Simulation summary

Compound	Space group	System	Functional	Remark	Result
ordered SnTe₀.₅Se₁.₅	#6	-	r2SCAN+rVV10	-	centroid of the occupied Te 5p PDOS (E_VBM = 0) -2.11 eV; Se 4p orbital occupancy per atom 4.4; centroid of the occupied Se 4p PDOS (E_VBM = 0) -2.50 eV
caesium aluminium molybdate (CsAlMo₂O₈)	#164	free holes	HSE06 + spin-orbit coupling	-	(S²σ/τ)_max at room temperature 7.4 ×10¹⁰ W/(m K² s); (S²σ/τ)_max at T = 600 K 17 ×10¹⁰ W/(m K² s); (S²σ/τ)_max at T = 900 K 25 ×10¹⁰ W/(m K² s)
La3 Pd2 Sn4	#12	-	DFT-r2SCAN	-	Sn 5s orbital occupancy per atom 1.4; occupied Sn 5s band center relative to the Fermi level -7.36 eV; Sn 5p orbital occupancy per atom 2.7; occupied Sn 5p band center relative to the Fermi level -2.27 eV
V6Ge5	Ibam	-	DFT-r2SCAN	-	V 3d orbital occupancy per atom 4.0; occupied V 3d band center relative to the Fermi level -1.87 eV; Ge 4s orbital occupancy per atom 1.4; occupied Ge 4s band center relative to the Fermi level -9.40 eV; Ge 4p orbital occupancy per atom 3.0; occupied Ge 4p band center relative to the Fermi level -3.76 eV
lithium calcium germanate (Li₂CaGeO₄)	#121	substitutional Sb on the Ge site	DFT-HSE06	-	ε(−/+) − E_v 4.23 eV; E_c − ε(−/+) 1.94 eV
F6 Hg1 Ni1 Sr1	#163	-	r2SCAN+U	-	enthalpy of formation -2.68 eV atom⁻¹
In4SnGeSe8	R3m	-	r2SCAN+rVV10	has imaginary modes	min. phonon freq. (imag. as negative) -33 cm-1; ω_max 201 cm-1
In1 Pu2 Rh2	#127	+0.8% uniaxial strain along [100]	DFT-PBEsol	-	c 3.655 Å; crystallographic density D_x 13.30 g/cm^3; mean nearest-neighbor separation 2.781 Å; shortest Pu–neighbor distance in the first coordination shell 2.758 Å; first-shell Pu bond distance (max.) 2.925 Å; avg. transverse strain ε_T -0.321 %
Cl6 Cs1 V1 Zn1	#5	-	r2SCAN+U+rVV10	-	enthalpy of formation -1.63 eV atom⁻¹
Pb2 Ru2 Sr1	#139	-	WC	-	near-Fermi-level density of states (DOS, window half-width ≈ 0.2 eV) 0.630 states/eV per atom
LaCrWO6	P-31c	-	r2SCAN+U	-	average La Bader charge 2.31 e; average Cr Bader charge 1.88 e; average W Bader charge 3.21 e; average O Bader charge -1.23 e
TiZrB2	Amm2	-	rev-vdW-DF2	-	near-Fermi-level density of states (DOS, window half-width ≈ 0.2 eV) 0.705 states/eV per atom; average electron speed at the Fermi level 3.140 10⁵ m/s
Co3 O8 Te1	#186	-	DFT-HSE06	-	calculated bandgap 1.58 eV
S4 Y3	#139	-	DFT-r2SCAN	-	calculated bandgap 0.00 eV
Fe8 Hf3 Mg1	#160	-	DFT-r2SCAN	metallic, and in good metals electrons carry most of the heat	Pugh ratio (K/G) 1.65; P-wave velocity V_P 4.95 km/s; transverse sound velocity 2.87 km/s; mean sound velocity v_m 3.18 km/s; θ_D 391 K; amorphous limit of the lattice thermal conductivity 1.0 W m-1 K-1
Sr4FeRh2O9	P321	-	r2SCAN+U	-	n-type DOS effective mass 6.2 mₑ; effective density of states at the conduction band edge at room temperature 3.9e+20 per cm³; ΔE to next CB (same spin) 0.01 eV; separation between the spin-up and spin-down conduction band minima 0.02 eV; effective mass of holes 9.6 mₑ; m*_DOS,h 9.8 mₑ